Computed values

Q: What does PBE give for L10 ZnPt (space group No. 123)?
A: The unit cell volume (2 atoms) is 29.25 Å³.

Task: estimate the r2SCAN+rVV10 result for BiRuTaO7 (space group No. 1).
Answer: conventional cell volume 1014 Å³, number of atoms in the cell 80 and volume per atom 12.68 Å³